Computed values

At the r²SCAN+rVV10 and r²SCAN level, RbPrSe2 in R-3m shows a ⟨ħω_LO⟩ of 23 meV.
According to r2SCAN, Al2SiS in I-42d has a ⟨ħω_LO⟩ of 49 meV.
According to r²SCAN+rVV10 and r²SCAN, ordered Mg0.4Cd0.2Zn0.4Se in Imm2 has a ⟨ħω_LO⟩ of 32 meV.
According to r2SCAN, Ca2BN2H in Pnma has a ⟨ħω_LO⟩ of 70 meV.
At the r2SCAN level, Ga2S3 in Imm2 shows a ⟨ħω_LO⟩ of 36 meV.
At the r2SCAN level, CdZnS2 in P-4m2 shows a ⟨ħω_LO⟩ of 38 meV.
At the r2SCAN level, ScTaIr2Sb2 in Pmn2_1 shows a ⟨ħω_LO⟩ of 28 meV.
At the r2SCAN level, GaN shows a ⟨ħω_LO⟩ of 91 meV.
According to r2SCAN, Sr2CaUO6 in P2_1/c has a ⟨ħω_LO⟩ of 56 meV.
At the r2SCAN level, high-temperature Y(BH4)3 shows a ⟨ħω_LO⟩ of 61 meV.
According to r²SCAN+rVV10 and r²SCAN, Ba2YGaS5 in P-1 has a ⟨ħω_LO⟩ of 31 meV.
At the r2SCAN level, LiHSeO3 in P2_12_12_1 shows a ⟨ħω_LO⟩ of 54 meV.
At the r2SCAN level, Zr3Ni4Bi2Sb2 in I-42m shows a ⟨ħω_LO⟩ of 30 meV.
According to r2SCAN, ZnS in P63mc has a ⟨ħω_LO⟩ of 42 meV.